Task: estimate the DFT-PBEsol result for DyVO4 (dysprosium vanadate) (space group I41/a).
Answer: volume of the unit cell 279.4 Å³ and number of formula units Z 4

Q: What does rMS-RPBEl give for YN2 (space group Fm-3m)?
A: The cell volume V (12 atoms) is 169.8 Å³ and the volume per atom is 14.15 Å³.